With r2SCAN meta-GGA, we obtain for Hf2IrPt [Cmcm] a DOS at the Fermi level of 0.49 per eV per atom.
Calculations on ZnPdPt₂O₆ [Cmmm, #65] with r2SCAN meta-GGA yield a ρ_calc of 9.80 g/cm^3, an energy relative to competing phases of -34 meV atom⁻¹ and an atomization energy per atom of 4.26 eV/atom.
Calculations on ordered ScTe₀.₅Se₀.₅ [R3̄m, #166] with HSE06 hybrid DFT (remark: doubtful: it includes the strain energy of another functional's geometry) yield a relative energy vs. the P63/mmc polymorph of 67.14 meV atom⁻¹.
With r2SCAN with HSE06's shift, we obtain for amorphous zinc indium magnesium oxide (Zn₀.₅₁In₀.₃₃Mg₀.₁₆O₁.₁₆₅) (remark: a learned potential made the glass) a refractive index at 633 nm of 2.056.
Calculations on Y₂Pd₄AlSi₃ [P4̄m2, #115] with r2SCAN meta-GGA yield an absorptive part of the interband relative permittivity at 0.5 eV of 73, an absorptive part of the interband relative permittivity at 0.75 eV of 38, an absorptive part of the interband relative permittivity at 1 eV of 26, an absorptive part of the interband relative permittivity at 1.25 eV of 18, an absorptive part of the interband relative permittivity at 1.5 eV of 13 and an absorptive part of the interband relative permittivity at 2 eV of 9.1.
Calculations on BaSn4Sb2 [R-3m] with r2SCAN+rVV10 yield a ρλ along the worst axis of 48.4 ×10⁻¹⁶ Ω m².
With r2SCAN with HSE06 band edges, we obtain for the Hᵢ defect in MoFe₂P₁₂ [Pbcn, #60] (at the allowed chemical potentials that minimize its formation energy) a defect formation energy at mid-gap of 1.30 eV.
With DFT (PBEsol), we obtain for W₂MoSi₅C₈ [R3m, #160] a DOS near E_F (about ±0.4 eV) of 0.341 states/eV per atom.